Formula; Space group; Method; Highest spin moment in any atom-centred sphere [μ_B]
La₂CoPd; Amm2; DFT (r2SCAN); 1.41